DFT results

NaSrAg2Te4 (#107) was studied in r2SCAN+rVV10, where its cell volume equals 445.3 Å³ and its number of formula units Z equals 2.
Within DFT (r2SCAN), La6TlIn3 (#25) is found to have a cell volume (Z = 1) of 324.9 Å³.
Within OFR2, CdZnTe2 (#38) is found to have a cell volume of 216.0 Å³ and a number of formula units Z of 2.
Within DFT (r2SCAN), TiRu2Al5 (#47) is found to have a cell volume (Z = 1) of 114.3 Å³.
ZrSn2N4 (#6) was studied in PET-OMat-S (machine-learned potential), where its cell volume equals 240.7 Å³, its number of atoms in the cell equals 14 and its volume per atom equals 17.19 Å³.
Ca2Sn2Si3O12 (#142) was studied in r2SCANh, where its cell volume equals 1795 Å³, its number of formula units Z equals 8 and its volume per atom equals 11.81 Å³.
Within DFT (r2SCAN), CdGa2Se4 (C2) is found to have a cell volume (14 atoms) of 365.6 Å³ and a volume per atom of 26.11 Å³.
Within DFT (PBEsol), alpha-CsCl (#221) is found to have a cell volume (2 atoms) of 67.06 Å³.
Within r2SCAN+D4, ordered Mg0.25Cd0.5Hg0.25Se0.25Te0.75 (#8) is found to have a cell volume (16 atoms) of 526.2 Å³ and a volume per atom of 32.89 Å³.
YScIr4 (F-43m) was studied in optB88-vdW, where its cell volume (24 atoms) equals 420.7 Å³.
Within r2SCAN+rVV10, CsOH (P4mm) is found to have a cell volume (3 atoms) of 54.21 Å³.
La4Pt2SiGe5 (Fmm2) was studied in hybrid DFT (HSE06), where its cell volume (48 atoms) equals 1099 Å³.